| formula | space group | theory | result |
|---|---|---|---|
| 3R-CuRhO2 | - | DFT-r2SCAN | calculated direct band gap 1.464 eV |
| orthorhombic CuFeO2F | Pnma, orthorhombic | DFT-r2SCAN | total magnetic moment per atom 0.80 μB/atom |